{"formula": "Sc4PdAg3", "sg": "P4/mmm", "xc": "r²SCAN", "formation energy [eV per atom]": -0.42}
{"formula": "Ni₄ZrHf₂Si₄", "sg": "Immm, #71", "xc": "r²SCAN", "density [g/cm³]": 8.62, "energy above competing phases [meV/atom]": -16, "cohesive energy [eV/atom]": 5.97, "states at Fermi level [per eV per atom]": 0.17}
{"formula": "BH3Se", "sg": "Pmc21", "xc": "r²SCAN+rVV10", "electron density of states mass [m_e]": 1.2, "effective density of conduction states at 300 K [per cm³]": 3.4e+19, "distance to the next conduction band [eV]": 0.13, "hole mass [m_e]": 1.7, "hole density of states mass [m_e]": 3.7, "effective density of valence states at 300 K [per cm³]": 1.8e+20}
{"formula": "Zn₂MgNaF₈", "sg": "C2/m, #12", "xc": "HSE06", "calculated gap of one spin [eV]": 8.29}
{"formula": "C₄HBr₂NO₂", "sg": "P2₁/c, #14", "xc": "r²SCAN+rVV10", "quadrupole coupling size (N) [MHz]": 3.34, "highest NQR line (N) [MHz]": 2.68}
{"formula": "Ta2PtTi3", "sg": "R-3m", "xc": "HSE06", "remark": "without LO-TO splitting", "highest zone-center phonon frequency [cm⁻¹]": 443}
{"formula": "La4PtN2Te2", "sg": "C2/m", "xc": "r²SCAN+rVV10", "elastic constant (C44) [GPa]": 21.3, "elastic constant (C55) [GPa]": 28.6, "elastic constant (C66) [GPa]": 36.4, "elastic constant (C15) [GPa]": -1.4, "elastic constant (C25) [GPa]": -4.3, "elastic constant (C35) [GPa]": 1.8}
{"formula": "orthorhombic TiY₂O₅", "sg": "Pnma, #62", "case": "temperature: 300, mass of: Y, mass: 138.9", "xc": "Boltzmann equation in r²SCAN, with Y's mass set to 138.9", "mean lattice thermal conductivity at 300 K by the Boltzmann equation in r2SCAN, with one element's mass changed [W/(m K)]": 7.36, "lattice thermal conductivity in its best direction at 300 K by the Boltzmann equation in r2SCAN, with one element's mass changed [W/(m K)]": 9.95, "lattice thermal conductivity in its worst direction at 300 K by the Boltzmann equation in r2SCAN, with one element's mass changed [W/(m K)]": 5.74, "ratio of the best direction's lattice thermal conductivity to the worst's at 300 K by the Boltzmann equation in r2SCAN, with one element's mass changed": 1.74, "mean lattice thermal conductivity with one isotope of each element at 300 K by the Boltzmann equation in r2SCAN, with one element's mass changed [W/(m K)]": 7.38, "mean width of the phonons, as a share of their frequency, at 300 K by the Boltzmann equation in r2SCAN, with one element's mass changed [%]": 2.16}
{"formula": "(131) BiSc₄Se₂ surface", "sg": "Cmcm, #63", "xc": "r²SCAN", "surface energy [J/m²]": 0.78}
{"formula": "ZrHfGe₂O₈", "sg": "I4̄m2, #119", "case": "+1.5% biaxial strain in the (100) plane", "xc": "ωB97X", "calculated band gap [eV]": 11.25}
{"formula": "cubic NbBaO₃", "xc": "HISS", "density of states within about 0.4 eV of the Fermi level [states/eV per atom]": 0.212}
{"formula": "Ni₅Ta", "sg": "Cmmm, #65", "case": "-1.5% biaxial strain in the (001) plane", "xc": "EAM (force field)", "lowest optical phonon at the zone centre (negative if imaginary) [cm⁻¹]": 144.3}
{"formula": "MnCd₂MgTe₄", "sg": "Pmm2, #25", "xc": "r²SCAN+rVV10", "largest spin moment within a sphere [μB]": 4.37}
{"formula": "Pt3Bi2S2", "sg": "I213", "xc": "r²SCAN+rVV10", "density [g/cm³]": 11.76, "cohesive energy [eV/atom]": 4.56, "states at Fermi level [per eV per atom]": 0.19}
{"formula": "Zn₆Ni₆La", "sg": "Immm, #71", "xc": "r²SCAN", "unscreened plasma energy of free electrons [eV]": 3.59, "least unscreened plasma energy over polarisations [eV]": 2.58, "lowest plasmon [eV]": 13.33, "plasmonic quality −ε1/ε2 at 633 nm": 0.58, "sunlight absorbed by an opaque piece [%]": 34, "daylight through a 10 nm film [%]": 26}
{"formula": "Ca₃NBi", "sg": "P6₃/mmc, #194", "xc": "evGW@r²SCAN", "calculated band gap [eV]": 0.92}
{"formula": "TaFeO₄", "sg": "C2/m, #12", "xc": "HSE06", "electronic permittivity": 4.47, "refractive index": 2.11, "birefringence": 0.088, "reflectance below the gap": 0.128, "electronic polarisability [Å³ per formula unit]": 9.82}
{"formula": "TaMg₂N₃", "sg": "C2/m, #12", "case": "conduction-band electrons", "xc": "r²SCAN with spin–orbit coupling", "Seebeck coefficient at 300 K (doping 1e+18 per cm³) [μV/K]": -406, "Seebeck coefficient at 300 K (doping 1e+19 per cm³) [μV/K]": -215, "Seebeck coefficient at 300 K (doping 1e+20 per cm³) [μV/K]": -72, "Seebeck coefficient at 300 K (doping 1e+21 per cm³) [μV/K]": -45}
{"formula": "NiMn₅", "sg": "Amm2, #38", "xc": "MEAM (force field)", "volume [Å³ per atom]": 12.2}
{"formula": "AlPt₅P", "sg": "P4/mmm, #123", "xc": "PBEsol with spin–orbit coupling", "superconducting temperature at other mu star (0.10) [K]": 0.00, "superconducting temperature at other mu star (0.16) [K]": 0.00}
{"formula": "IrNiY₂B₂N₂", "sg": "P4̄m2, #115", "xc": "r²SCAN", "field gradient Vzz (Y) [×10²¹ V/m²]": -6.53, "field gradient's asymmetry (Y)": 0.20, "field gradient Vzz (Ni) [×10²¹ V/m²]": 4.59, "field gradient's asymmetry (Ni)": 0.00, "quadrupole coupling size (Ni) [MHz]": 18.0, "highest NQR line (Ni) [MHz]": 8.99}
{"formula": "Ni₂La₃P₂N₃", "sg": "I4/mmm, #139", "xc": "r²SCAN", "permittivity at 633 nm (ε1)": 9.6, "permittivity at 633 nm (ε2)": 9.9}
{"formula": "amorphous Ti₁₈.₃Hf₁₅O₆₆.₇", "xc": "r²SCAN+rVV10", "remark": "a learned potential made the glass", "electronic dielectric constant": 5.07, "static dielectric constant": 24.5}
{"formula": "C₈H₅CuN₇O₂", "sg": "P1̄, #2", "xc": "r²SCAN+rVV10", "net magnetic moment [μB per atom]": 0.04}
{"formula": "Zn2CuGaSe4", "sg": "Fmm2", "xc": "LDA", "volume [Å³ per atom]": 21.9}
{"formula": "InGaSb₂ (001) [zincblende (100)]/copper indium telluride (001) heterojunction, fit 3", "xc": "r²SCAN+rVV10", "remark": "not checked against measurements", "valence offset (film less substrate) [eV]": -0.10, "conduction offset (film less substrate) [eV]": -0.53}
{"formula": "Ni5Si3", "sg": "I4cm", "xc": "r²SCAN", "states at the Fermi level per eV per atom of its element (Ni 3d)": 0.27, "states at the Fermi level per eV per atom of its element (Si 3p)": 0.19}
{"formula": "ZnHo₂S₄", "sg": "Pnma, #62", "case": "at 300 K", "xc": "r²SCAN", "lattice thermal conductivity [W/(m K)]": 4.1, "isotopically pure lattice thermal conductivity [W/(m K)]": 4.1, "lattice thermal conductivity in 100 nm grains [W/(m K)]": 2.0, "lattice thermal diffusivity [mm²/s]": 2.5, "isochoric heat capacity [MJ/(m³ K)]": 1.62, "heat capacity weighted anharmonic linewidth percent of frequency": 2.1}
{"formula": "Au₂RhMg₅", "sg": "Pbam, #55", "xc": "r²SCAN", "permittivity at 633 nm (ε1)": -14, "permittivity at 633 nm (ε2)": 16}
{"formula": "Pb₃Pd₂RhY₂Yb", "sg": "Amm2, #38", "xc": "r²SCAN", "net magnetic moment [μB per atom]": 0.00}
{"formula": "Ga₄As₃P", "sg": "P4̄3m, #215", "case": "antisite phosphorus on the arsenic sublattice, in the growth that favours it most", "xc": "r²SCAN with HSE06 band edges", "formation energy with Fermi level at valence band top (charge 0) [eV]": 0.01}
{"formula": "La5AgSe8", "sg": "I-4", "xc": "r²SCAN+rVV10", "volume [Å³ per atom]": 26.2}